At the r²SCAN with HSE06 band edges level, a fluorine-on-oxygen antisite (F_O) in Ba2Ti4O9F2 (C2/m) (4i site at (0.12, 0, 0.35)) (remark: further charges may be stable) shows an emission width at 300 K (hole capture at charge 0) of 0.65 eV.